Within r2SCAN+SOC, the (001) surface of VW₂Si₆ (vanadium tungsten silicide) (space group No. 21) (19.3 Å thick film) is found to have an electron work function of 4.29 eV.

La₄N₂S₃ (space group No. 15) was studied in PET-OMAD-S (machine-learned potential), where its softest optical mode frequency at q = 0 (negative if unstable) equals 55.01 cm^-1.

Within r2SCAN meta-GGA, intermetallic V₄CrAl₃ (space group No. 59) is found to have a shortest V–V distance of 2.51 angstrom, a nearest-neighbour V–Al distance of 2.64 angstrom and a nearest-neighbour V–Cr distance of 2.65 angstrom.

Au2Zn (space group P63/mmc) was studied in r2SCAN meta-GGA, where its D(EF) with spin-orbit interaction equals 0.28 per eV per atom.

the InₓGa₁₋ₓAs (x = 0.75)/In₀.₁₈₇₅Al₀.₈₁₂₅As₀.₆₂₅Sb₀.₃₇₅ heterojunction on a (001) InP substrate was studied in HSE06 with spin–orbit coupling, where its conduction band offset of In₀.₁₈₇₅Al₀.₈₁₂₅As₀.₆₂₅Sb₀.₃₇₅ with respect to In₀.₇₅Ga₀.₂₅As equals 1.10 eV, its valence band offset of In₀.₇₅Ga₀.₂₅As with respect to In₀.₁₈₇₅Al₀.₈₁₂₅As₀.₆₂₅Sb₀.₃₇₅ equals 0.0380 eV, its calculated band gap of In₀.₇₅Ga₀.₂₅As equals 0.448 eV and its calculated band gap of In₀.₁₈₇₅Al₀.₈₁₂₅As₀.₆₂₅Sb₀.₃₇₅ equals 1.59 eV.

CrSnO(BO₃) (space group No. 62) was studied in r2SCAN+U, where its electron DOS effective mass equals 1.4 m0, its NC (300 K) equals 4.3e+19 per cm³, its gap to the next-higher conduction band in the same spin channel equals 0.22 eV, its hole effective mass equals 1.5 m0, its density of states effective mass of holes equals 2.4 m0 and its NV (300 K) equals 9.1e+19 per cm³.

The (110) surface of BeZnGe₂As₄ (space group No. 82) (BeGeAs₂-terminated, with As beneath, from the bulk band edges) was studied in r2SCAN meta-GGA, where its E_vac − E_VBM equals 5.18 eV.

K2CdHfSe4 (space group P2/m) was studied in r2SCAN+rVV10, where its distance to the convex hull equals 17 meV/atom, its atomization energy per atom equals 3.93 eV atom⁻¹, its ρ equals 5.36 g cm⁻³ and its formation energy per atom including spin-orbit coupling equals -1.339 eV atom⁻¹.